First-principles data

Ru₂MnSi [P4/mmm] was studied in r2SCAN meta-GGA, where its number of 4d electrons per ruthenium atom in filled states equals 7.5, its mean energy of the filled ruthenium 4d states measured from the Fermi level equals -3.03 eV, its number of 3d electrons per manganese atom in filled states equals 5.6, its mean energy of the filled manganese 3d states measured from the Fermi level equals -2.97 eV, its number of 3p electrons per silicon atom in filled states equals 2.7 and its mean energy of the filled silicon 3p states measured from the Fermi level equals -4.77 eV.
SnIrS₃ [P2₁/m] was studied in r2SCAN+rVV10, where its number of 5s electrons per tin atom in filled states equals 1.6, its mean energy of the filled tin 5s states measured from the Fermi level equals -6.54 eV, its number of 5p electrons per tin atom in filled states equals 1.9, its number of 5d electrons per iridium atom in filled states equals 7.6, its mean energy of the filled iridium 5d states measured from the Fermi level equals -3.07 eV and its number of 3p electrons per sulfur atom in filled states equals 4.4.
Within r2SCAN+U+rVV10, MnIrBr₆ [P3̄1m] is found to have a number of 3d electrons per manganese atom in filled states of 5.2, a mean energy of the filled manganese 3d states measured from the Fermi level of -3.67 eV, a number of 5d electrons per iridium atom in filled states of 7.5, a mean energy of the filled iridium 5d states measured from the Fermi level of -2.74 eV, a number of 4p electrons per bromine atom in filled states of 5.3 and a mean energy of the filled bromine 4p states measured from the Fermi level of -2.55 eV.
CaPdAgSn [F4̄3m] was studied in r2SCAN meta-GGA, where its number of 5p electrons per tin atom in filled states equals 3.4 and its mean energy of the filled tin 5p states measured from the Fermi level equals -2.63 eV.